DFT results

PbSr3S4 (No. 123) / rSCAN / direction-averaged hole mass mh (harmonic mean): 0.254 mₑ
Al3GaTe2SeS (Cm) / r²SCAN+D3(BJ) / direction-averaged hole mass mh (harmonic mean): 0.580 mₑ / largest normal-mode wavenumber at the simulation cell's Brillouin-zone center: 454.5 cm-1
Ag2InScO4 (No. 164) / mTASK (remark: doubtful) / direction-averaged hole mass mh (harmonic mean): 0.792 mₑ
BeMg3S2Se2 (R3m), -2.25% biaxial strain in the (10-10) plane / PBEsol / direction-averaged hole mass mh (harmonic mean): 0.577 mₑ / elastic strain energy: 5.910 meV/atom / half-trace of the in-plane stress tensor (compression negative): -1.783 GPa
CaMg5N4 (No. 5) / r²SCAN (remark: doubtful) / direction-averaged hole mass mh (harmonic mean): 0.533 mₑ
Mg6SSe5 (No. 12) / LDA / direction-averaged hole mass mh (harmonic mean): 0.366 mₑ
Fr2LiScBr2Cl4 (No. 139) / r²SCAN / direction-averaged hole mass mh (harmonic mean): 1.334 mₑ
C3H7NO2Te (No. 19) / r²SCAN+D3(BJ) (remark: doubtful) / direction-averaged hole mass mh (harmonic mean): 5.653 mₑ
FrCdCl3 (No. 221) / PBEsol (remark: doubtful) / direction-averaged hole mass mh (harmonic mean): 0.579 mₑ
SrCa2N2 (No. 164) / HLE17 / direction-averaged hole mass mh (harmonic mean): 1.775 mₑ
La2AlInO6 (R-3) / vdW-DF-cx (remark: doubtful) / direction-averaged hole mass mh (harmonic mean): 1.536 mₑ
ordered Sr0.8Ba0.2Te (No. 139) / optB88-vdW / direction-averaged hole mass mh (harmonic mean): 0.352 mₑ
CdAlSbS (No. 160) / r²SCAN / direction-averaged hole mass mh (harmonic mean): 0.227 mₑ / arithmetic mean of the Voigt and Reuss shear moduli: 25.08 GPa / Young's modulus (Voigt–Reuss–Hill average): 65.42 GPa / elastic stiffness constant C11: 94.28 GPa / elastic stiffness constant C12: 36.65 GPa
SrCuInS3 (Cmcm) / PBEsol (remark: doubtful) / direction-averaged hole mass mh (harmonic mean): 0.746 mₑ
BaHfSb2O8 (No. 12), +1.5% biaxial strain in the (001) plane, other dimensions held / PBEsol (remark: doubtful) / direction-averaged hole mass mh (harmonic mean): 3.519 mₑ
ordered In0.25Ga0.75P0.5Sb0.5 (No. 5) / HSE06 / direction-averaged hole mass mh (harmonic mean): 0.155 mₑ
C16H11ClO (P1), +1% biaxial strain in the (001) plane / r²SCAN+D3(BJ) / direction-averaged hole mass mh (harmonic mean): 2.747 mₑ / elastic strain energy: 0.109 meV/atom / half-trace of the in-plane stress tensor (compression negative): 0.176 GPa
NaBrF6 (No. 166) / LDA / direction-averaged hole mass mh (harmonic mean): 3.294 mₑ / elastic stiffness constant C11: 62.58 GPa / elastic stiffness constant C12: 27.88 GPa / elastic stiffness constant C13: 15.15 GPa / elastic stiffness constant C33: 75.41 GPa
C6H9N5Pd (P-1) / LDA (remark: doubtful) / direction-averaged hole mass mh (harmonic mean): 3.951 mₑ
CsRbK2ZnAs2 (No. 160) / r²SCAN / direction-averaged hole mass mh (harmonic mean): 1.545 mₑ
CaCu2SeS (No. 12) / r²SCAN+rVV10 / direction-averaged hole mass mh (harmonic mean): 0.378 mₑ / formation energy referenced to the P-3m1 phases of CaCu2S2 and CaCu2Se2: 2.727 meV/atom
As6S2Te7 (No. 12) / r²SCAN+D3(BJ) (remark: doubtful: the gap is so narrow that the bands may be inverted) / direction-averaged hole mass mh (harmonic mean): 0.429 mₑ
In2Al5As4P3 (No. 160), at 1 GPa / PBEsol / direction-averaged hole mass mh (harmonic mean): 0.263 mₑ
KCoO2 (No. 194) / LDA (VWN) / direction-averaged hole mass mh (harmonic mean): 5.192 mₑ
SrGeS2 (No. 6) / PBEsol / direction-averaged hole mass mh (harmonic mean): 0.469 mₑ / arithmetic mean of the Voigt and Reuss shear moduli: 30.45 GPa / Young's modulus (Voigt–Reuss–Hill average): 75.67 GPa / Poisson's ratio from the Hill-averaged bulk and shear moduli: 0.242 / polycrystalline longitudinal elastic wave velocity vl: 4.648 km s⁻¹
ordered CuI0.75Cl0.25 (No. 215), -1.5% biaxial strain in the (001) plane, other dimensions held / optB88-vdW / direction-averaged hole mass mh (harmonic mean): 0.475 mₑ
YBiO4 (I41/amd), -2.4% biaxial strain in the (001) plane / r²SCAN / direction-averaged hole mass mh (harmonic mean): 0.777 mₑ / half-trace of the in-plane stress tensor (compression negative): -5.052 GPa
C6H9N3S2 (No. 4), at 1.5 GPa / rVV10 (remark: doubtful) / direction-averaged hole mass mh (harmonic mean): 4.260 mₑ
InGaS2 (P21/m) / r²SCAN / direction-averaged hole mass mh (harmonic mean): 0.753 mₑ
KPH (P1), -1.5% uniaxial strain along [100] / r²SCAN (remark: doubtful: this method may have relaxed the cell to another structure than the given one) / direction-averaged hole mass mh (harmonic mean): 2.009 mₑ / elastic strain energy: 0.374 meV/atom / uniaxial stress (tension positive): -0.271 GPa
BaSrCdPBi (No. 36) / r²SCAN+SOC (remark: doubtful: the gap is so narrow that the bands may be inverted) / direction-averaged hole mass mh (harmonic mean): 0.232 mₑ
PbMgC2O6 (No. 148) / LDA+U (remark: doubtful) / direction-averaged hole mass mh (harmonic mean): 2.234 mₑ